First-principles data

## GeTeSe glass (atomic ratio Ge:Te:Se = 13:36:51)
r2SCAN+rVV10 results
remark: a learned potential made the glass
phonon entropy at 300 K: 5.48 k_B per atom
zero-point vibrational energy (ZPVE): 22.9 meV per atom

## amorphous Si13Se87
r2SCAN+rVV10 results
remark: a learned potential made the glass
phonon entropy at 300 K: 4.94 k_B per atom
zero-point vibrational energy (ZPVE): 30.2 meV per atom

## Hf–Y–O–N glass (24.8 at.% Hf, 15.2 at.% Y, 35.4 at.% O and 24.6 at.% N)
r2SCAN+rVV10 results
remark: a learned potential made the glass
phonon entropy at 300 K: 2.60 k_B per atom
zero-point vibrational energy (ZPVE): 63.9 meV per atom

## Si–Al–Zr–O glass (23.4 at.% Si, 6.5 at.% Al, 4.5 at.% Zr and 65.6 at.% O)
r2SCAN+rVV10 results
remark: a learned potential made the glass; the cells have voids
phonon entropy at 300 K: 1.80 k_B per atom
zero-point vibrational energy (ZPVE): 97.2 meV per atom

## amorphous Si21Sb15Te64
r2SCAN+rVV10 results
remark: a learned potential made the glass
phonon entropy at 300 K: 5.36 k_B per atom
zero-point vibrational energy (ZPVE): 25.8 meV per atom

## FeCrP glass (atomic ratio Fe:Cr:P = 77:5:18)
r²SCAN results
remark: a learned potential made the glass
phonon entropy at 300 K: 3.44 k_B per atom
zero-point vibrational energy (ZPVE): 39.3 meV per atom

## GeS glass (atomic ratio Ge:S = 21:79)
r2SCAN+rVV10 results
remark: a learned potential made the glass
phonon entropy at 300 K: 3.74 k_B per atom
zero-point vibrational energy (ZPVE): 43.5 meV per atom

## Si–K–Na–O glass (23.4 at.% Si, 13 at.% K, 6.9 at.% Na and 56.7 at.% O)
r2SCAN+rVV10 results
remark: a learned potential made the glass; the cells have voids
phonon entropy at 300 K: 2.38 k_B per atom
zero-point vibrational energy (ZPVE): 84.1 meV per atom

## Hf–Si–O glass (20.7 at.% Hf, 12.7 at.% Si and 66.7 at.% O)
r2SCAN+rVV10 results
remark: a learned potential made the glass
phonon entropy at 300 K: 2.16 k_B per atom
zero-point vibrational energy (ZPVE): 81.5 meV per atom

## amorphous Sb28Ge23P14Te35
r2SCAN+rVV10 results
remark: a learned potential made the glass
phonon entropy at 300 K: 5.26 k_B per atom
zero-point vibrational energy (ZPVE): 24.1 meV per atom

## Si–B–O–N glass (32.1 at.% Si, 7.5 at.% B, 30.2 at.% O and 30.2 at.% N)
r2SCAN+rVV10 results
remark: a learned potential made the glass; the cells have voids
phonon entropy at 300 K: 1.37 k_B per atom
zero-point vibrational energy (ZPVE): 113 meV per atom

## CoBC glass (atomic ratio Co:B:C = 66:28:6)
r²SCAN results
remark: a learned potential made the glass
phonon entropy at 300 K: 2.62 k_B per atom
zero-point vibrational energy (ZPVE): 58.2 meV per atom

## In–Zn–Zr–O glass (19.1 at.% In, 12.2 at.% Zn, 9.3 at.% Zr and 59.4 at.% O)
r2SCAN+rVV10 results
remark: a learned potential made the glass
phonon entropy at 300 K: 2.67 k_B per atom
zero-point vibrational energy (ZPVE): 60.6 meV per atom

## CuBP glass (atomic ratio Cu:B:P = 56:22:22)
r²SCAN results
remark: a learned potential made the glass
phonon entropy at 300 K: 3.43 k_B per atom
zero-point vibrational energy (ZPVE): 49.6 meV per atom

## amorphous Ta80Al12Nb8 oxide
r2SCAN+rVV10 results
remark: a learned potential made the glass
phonon entropy at 300 K: 2.36 k_B per atom
zero-point vibrational energy (ZPVE): 73.9 meV per atom

## InGeSeS glass (atomic ratio In:Ge:Se:S = 11:48:16:25)
r2SCAN+rVV10 results
remark: a learned potential made the glass
phonon entropy at 300 K: 4.45 k_B per atom
zero-point vibrational energy (ZPVE): 30.4 meV per atom